First-principles data

Crystal; Symmetry; Method; Result
CoAgAl2; Fm-3m; PET-OMat-S (machine-learned potential); "cell volume 223.4 Å³; number of atoms in the cell 16"
NbO2I2; P-1; r²SCAN+D4; "unit cell volume 236.0 Å³; number of formula units Z 2"
fluorite-type strontium chloride; -; BEEF-vdW; volume of the unit cell (12 atoms) 357.4 Å³
Ta6Co7; R-3m; MACE-MPA-0 (machine-learned potential); "conventional cell volume (hexagonal axes) 537.1 Å³; number of atoms in the cell 39"